Computed values

CsPdCr2O8 (space group P-3) | DFT-r2SCAN | mh* (ab plane): 3.5 m_0
C12H9BrCl3NO (space group P-1) | r2SCAN+rVV10 | oxygen electric field gradient (Vzz): 14.7 ×10²¹ V/m² | ηQ(O): 0.61 | absolute value of eQV_zz/h at the oxygen nucleus: 9.08 MHz | highest zero-field quadrupole resonance frequency of the O nuclei: 2.56 MHz | nitrogen electric field gradient (Vzz): -7.78 ×10²¹ V/m² | ηQ(N): 0.28
Lu2SeS2 (space group Immm), start: r²SCAN | G₀W₀@r2SCAN | minimum direct G0W0 band gap (r2SCAN starting point): 3.72 eV | direct QP gap minus fundamental QP gap (G_0W_0 from r2SCAN): 0.63 eV
Y6CoBr10 (space group P-1) | r2SCAN+rVV10 | shortest Y–Co bond length: 2.51 angstrom | shortest Y–Br bond length: 2.78 angstrom
Ta3W4Mo (space group P4/mmm), (110) surface, 9.0 Å film | DFT-HSE06 | work function φ: 4.83 eV
KMo3Te3 (space group P6_3/m) | r2SCAN+rVV10 | visible light transmission (VLT) through a 10 nm film: 33 % | width of the hyperbolic frequency range: 0.30 eV | average interband contribution to Im(ε) in the 800–2500 nm range: 1.8
ordered CdSe0.75S0.25 (space group Pmn2_1), sulfur self-interstitial, in the growth that favours it most | r2SCAN+rVV10 with HSE06 band edges | E_f(q = +2, EF = E_VBM): 1.20 eV | E_f(q = +1, EF = E_VBM): 1.04 eV | E_f(q = 0, EF = E_VBM): 1.43 eV | E_f(q = -1, EF = E_VBM): 3.79 eV | E_f(q = -2, EF = E_VBM): 5.36 eV
NdOs4B4 (space group P42/n) | DFT-r2SCAN | boron electric field gradient (Vzz): 1.47 ×10²¹ V/m² | absolute value of eQV_zz/h at the boron nucleus: 1.44 MHz | highest zero-field quadrupole resonance frequency of the B nuclei: 0.739 MHz
Nd2TeS2 (space group P-3m1), (10-10) slab, outermost layer half a plane of Te, subsurface NdS | r2SCAN+rVV10 | surface energy per unit area: 0.85 J m-2
cubic double perovskite Ba2MgWO6 | r2SCANh | computed smallest direct gap: 4.23 eV
NaBr11 (space group P-1) | DFT-HSE06 | computed smallest direct gap: 2.76 eV | computed Eg (with SOC): 2.59 eV
FePdSb (space group P4/nmm), spins parallel | DFT-HSE06 | magnetic moment: 1.07 μB per atom
orthorhombic YFeO3 (space group Pnma) | r2SCAN+U | energy above the convex hull: 0.0 meV per atom | D_calc: 5.67 g/cm3 [experiment: density = 5.667 g/cm³ (perovskite, from unit-cell volume)]
Fe8SiO12 (space group P2_1/m) | r2SCAN+U | splitting between the top valence band and the next same-spin band: 0.00 eV
Pd8PtSb2 (space group Immm) | DFT-r2SCAN | average interband contribution to Im(ε) in the 800–2500 nm range: 44
La2Ag2Sn3 (space group Cmcm) | DFT-r2SCAN | mean atomic volume: 26.4 A^3/atom